First-principles data

We ran PET-OMAD-S (machine-learned potential) on Ga2InBi3 (P-3m1) and found that its cell volume V (6 atoms) is 161.0 Å³.
We ran MACE-MPA-0 (machine-learned potential) on PtPdNi2Ge4 (Pm) and found that its unit-cell volume is 122.1 Å³, its number of atoms in the cell is 8 and its volume per atom is 15.26 Å³.
We ran r2SCAN+rVV10 on ordered La3In0.5Al0.5 (P4/mmm) and found that its volume of the unit cell is 249.7 Å³ and its number of atoms in the cell is 8.
We ran OFR2 on B19 TiPd (Pmma) and found that its conventional cell volume (4 atoms) is 60.76 Å³ and its volume per atom is 15.19 Å³.
We ran r2SCAN+rVV10 on Ca2(O2)Br2 (C2/m) and found that its unit-cell volume (12 atoms) is 256.6 Å³.
When TiMoSi2C4 (P3m1) is calculated with PBEsol, the unit cell volume (8 atoms) is 92.46 Å³ and the volume per atom is 11.56 Å³.
When BaB2S4 (Cc) is calculated with r2SCAN, the unit cell volume is 650.7 Å³, the number of atoms in the cell is 28 and the volume per atom is 23.24 Å³.
We ran r2SCAN+U on K2NiWO2(PO4)2 (P41212) and found that its unit cell volume is 901.8 Å³ and its number of formula units Z is 4.
We ran PBEsol on Pb2Bi2S7 (Imma) and found that its unit cell volume is 1134 Å³, its number of atoms in the cell is 44 and its volume per atom is 25.77 Å³.
We ran r2SCAN on Rb2KCu3P2 (R-3m) and found that its unit cell volume (hexagonal axes, 24 atoms) is 605.0 Å³.
When V3Ta5 (P4/mmm) is calculated with PBEsol, the unit cell volume is 127.9 Å³ and the number of atoms in the cell is 8.
We ran r2SCAN+D3(BJ) on LaF3 (Pnma) and found that its unit-cell volume is 226.6 Å³ and its number of atoms in the cell is 16.